Formula & Space group & System & Theory & Remark & Result \\
\hline
Heusler YCu$_2$In & - & - & r2SCAN & - & orbital-resolved DOS at E$_F$ for Y 4d (eV⁻¹ per Y atom) 0.66; orbital-resolved DOS at E$_F$ for Cu 3d (eV⁻¹ per Cu atom) 0.084; orbital-resolved DOS at E$_F$ for In 5s (eV⁻¹ per In atom) 0.015; orbital-resolved DOS at E$_F$ for In 5p (eV⁻¹ per In atom) 0.32 \\
orthorhombic ZnMnSnSe$_4$ & Imma & - & r2SCAN & - & density of electronic states at ε$_F$ 0.14 per eV per atom \\
CdSb on amorphous SiO2 & - & - & r2SCAN with HSE06 band edges & a learned potential made the glass; doubtful & Schottky barrier Φ$_p$ 5.005 eV \\
orthorhombic RbPO$_3$ & Pnma & - & r2SCAN & has imaginary modes & wavenumber of the most imaginary phonon mode -45 cm^-1; highest lattice vibrational frequency 1316 cm^-1; maximum longitudinal phonon frequency at the Gamma point 1316 cm^-1 \\
tetragonal SrNiZnGe$_2$ & I-4m2 & - & r2SCAN & - & unscreened plasma energy of the conduction electrons 4.92 eV; minimum unscreened plasma energy over polarizations 4.66 eV; lowest plasmon frequency 14.48 eV; fraction of incident sunlight absorbed by an opaque specimen 48 %; daylight transmittance of a 10 nm film 28 %; hyperbolic bandwidth 0.00 eV \\
hexagonal CaPtSe$_3$ & P6$_3$/mmc & - & HSE06 & doubtful & calculated band gap 0.38 eV \\
hexagonal PbTaSe$_2$ & P-6m2 & - & r2SCAN & - & EFG tensor eigenvalue V$_{zz}$ for Se 0.58 ×10²¹ V/m²; EFG asymmetry (Se) 0.00 \\
tetragonal YPt$_2$Si$_2$ & I4/mmm & - & LDA & - & DOS near E$_F$ (about ±0.2 eV) 0.604 states/eV per atom \\
MgMnNi2C & P4/mmm, tetragonal & - & r2SCAN & - & orbital-resolved DOS at E$_F$ for Mn 3d (eV⁻¹ per Mn atom) 0.34; orbital-resolved DOS at E$_F$ for Ni 3d (eV⁻¹ per Ni atom) 0.38; orbital-resolved DOS at E$_F$ for C 2p (eV⁻¹ per C atom) 0.22 \\
rhombohedral TaV$_3$O$_6$ & R3 & - & r2SCAN+U+rVV10 & - & calculated direct band gap 0.55 eV \\
orthorhombic AcBS$_3$ & Pna2$_1$ & - & r2SCAN & - & effective mass of electrons 2.30 m₀ \\
monoclinic CoNi$_2$ & C2/m & -2% uniaxial strain along [010] & vdW-DF2 & - & DOS near E$_F$ (about ±0.2 eV) 1.054 states/eV per atom; spin polarization near E$_F$ -70.89 %; highest spin magnetic moment among all atomic sites 1.589 μB \\
rhombohedral Ba$_2$NiPt$_6$P & R-3m & - & r2SCAN & - & ρλ product along the least favorable axis 57.0 ×10⁻¹⁶ Ω m²; spin polarisation of the current 9 % \\
orthorhombic ZrIr & Cmcm & - & r2SCAN & - & Zr 4d PDOS per atom integrated over occupied states 2.9; centroid of the occupied Zr 4d PDOS (E$_F$ = 0) -3.10 eV; Ir 5d PDOS per atom integrated over occupied states 8.0; centroid of the occupied Ir 5d PDOS (E$_F$ = 0) -3.20 eV \\
cubic Cu$_{13}$CrSi$_3$S$_{16}$ & P-43n & - & r2SCAN & - & B$_0$ 90 GPa \\
(100) orthorhombic Rh$_5$Ge$_2$Si surface & Pbam & 10.7 Å film & HISS & - & workfunction 4.63 eV \\
Be2GeO4 & I-4 & - & r2SCAN & - & percentage of the positive CTE contribution offset by negative-Grüneisen modes at 300 K (r2SCAN) 2 %; orientationally averaged coefficient of linear thermal expansion α$_L$ at 300 K from fully quasiharmonic r²SCAN calculations 4.0 10⁻⁶/K \\
Ba3AgIn & Cmcm & - & r2SCAN+rVV10 & - & minimum Ba–In interatomic distance 3.50 angstrom; minimum Ba–Ag interatomic distance 3.53 angstrom \\
Fm-3m InTe(100) on Pm-3m YAg(111), fit 3 & - & - & r2SCAN+rVV10 & - & work of separation 2.25 J m⁻²; shortest interatomic distance across the interface 2.98 angstrom; Φ(InTe) − Φ(YAg) 1.77 eV \\
monoclinic CeYTh$_2$Se$_4$ & P2/m & - & r2SCAN+rVV10 & - & calculated band gap 0.00 eV \\
monoclinic Pt$_3$Bi$_4$ & C2/m & - & r2SCAN & - & density of states at the Fermi level with spin-orbit coupling 0.46 per eV per atom \\
SrPuO4 & R-3m & (11-20) surface, 3.9 Å film & LDA+U & - & surface ionization potential 4.86 eV \\
monoclinic Pb$_2$ZrSnO$_6$ & Pm & +0.75% biaxial strain in the (001) plane & r2SCAN & - & strain-induced change in total energy 1.038 meV/atom; average in-plane normal stress (+ tensile, − compressive) 1.808 GPa \\
ZrTaW & Imma & - & r2SCAN & - & stiffness coefficient c$_{44}$ 74.2 GPa; stiffness coefficient c$_{55}$ 58.9 GPa; stiffness coefficient c$_{66}$ 51.2 GPa \\